Simulation summary

1. LiCmOSe in P4/nmm: r2SCAN meta-GGA total magnetic moment 0.00 μB per formula unit
2. Cm2Br5 in P2_1/m: r2SCAN+rVV10 total magnetic moment 0.00 μB per formula unit
3. CmPO4 in P2_1/c: r2SCAN meta-GGA total magnetic moment 0.00 μB per formula unit
4. Ba2La3Cu2CmO10 in Amm2: r2SCAN meta-GGA total magnetic moment 5 μB per formula unit, J_s 0.22 T